Simulation summary

## Hf4SnPN2 (P-6m2, No. 187)
r²SCAN results
mean interband ε2 from 800 to 2500 nm: 33

## Cu2FeF9 (P-3m1, No. 164)
r²SCAN+U results
remark: without LO-TO splitting
highest zone-center phonon frequency: 620 cm⁻¹

## amorphous Hf37Ta27Te36 oxide
r²SCAN results
remark: a learned potential made the glass
static dielectric constant: 18.577

## GaOF (P4_12_12, No. 92)
HSE06 results
computed least direct gap: 5.07 eV
computed band gap with spin-orbit coupling: 5.07 eV